{"compound": "Al3 Cu1 Pt2 Y3", "space_group": "P-62m", "method": "DFT-PBEsol", "volume of the unit cell (Z = 1) [Å³]": 170.9}
{"compound": "ordered Si1.5Ge0.5C", "space_group": "P63mc", "method": "PET-OMat-S (machine-learned potential)", "volume of the unit cell [Å³]": 157.9, "number of atoms in the cell": 12}
{"compound": "Mg3 Mn1 Te4", "space_group": "Pnma", "method": "r²SCAN+rVV10", "volume of the unit cell [Å³]": 1063, "number of atoms in the cell": 32}
{"compound": "Cr1 Mo1 N4 V2", "space_group": "P3m1", "method": "DFT-PBEsol", "volume of the unit cell [Å³]": 68.72, "number of atoms in the cell": 8}
{"compound": "Co1 Ge2 Si2 Ti1", "space_group": "R3m", "method": "MACE-MPA-0 (machine-learned potential)", "volume of the unit cell (hexagonal axes, Z = 3) [Å³]": 279.2}
{"compound": "Ho1 O4 P1", "space_group": "I41/amd", "method": "LAK", "volume of the unit cell (24 atoms) [Å³]": 286.6, "volume per atom [Å³]": 11.94}
{"compound": "ilmenite-type MgSnO3", "space_group": "R-3", "method": "SevenNet-0 (machine-learned potential)", "volume of the unit cell (hexagonal axes, Z = 6) [Å³]": 352.1}
{"compound": "Tl2O3", "space_group": "Ia-3", "method": "DFT-r2SCAN", "volume of the unit cell [Å³]": 1193, "number of atoms in the cell": 80}
{"compound": "Co1 Ir3 O12 Rb6", "space_group": "R-3", "method": "PBE+U", "volume of the unit cell (hexagonal axes) [Å³]": 1185, "number of atoms in the cell": 66}
{"compound": "ordered WSi0.5Ge0.5", "space_group": "Cmmm", "method": "PET-OMat-S (machine-learned potential)", "volume of the unit cell (8 atoms) [Å³]": 122.0}
{"compound": "In1 P1 S3 Se1", "space_group": "P1", "method": "r²SCAN+rVV10", "volume of the unit cell [Å³]": 150.0, "number of formula units Z": 1, "volume per atom [Å³]": 25.00}
{"compound": "C1 N1 Zr4", "space_group": "F222", "method": "DFT-PBEsol", "volume of the unit cell [Å³]": 395.5, "number of atoms in the cell": 24}